HSE run on CuI (P4/nmm) finished: calculated electronic band gap = 2.92 eV [lab value: CuI (F-43m): band gap = 3.0 eV (approximate)]